Calculated properties

We ran r2SCAN meta-GGA on PbTiO4 (I41md) and found that its switching barrier upper bound is 198 meV/atom, its polar well depth upper bound is 112 meV/atom, its ideal switching field upper bound is 60.0 MV/cm and its non-polar reference's energy above the crystal is 112 meV/atom.

When POF (Pna21) is calculated with r2SCAN+rVV10, the switching barrier upper bound is 257 meV/atom, the polar well depth upper bound is 16.6 meV/atom and the non-polar reference's energy above the crystal is 16.6 meV/atom.